PrCuAl3 [I4mm]
functional: DFT-r2SCAN
vibrational free energy (50 K): 38 meV/atom
vibrational free energy (100 K): 36 meV/atom
vibrational free energy (200 K): 21 meV/atom
vibrational free energy (298 K): -4 meV/atom
vibrational free energy (600 K): -123 meV/atom
vibrational free energy (1000 K): -339 meV/atom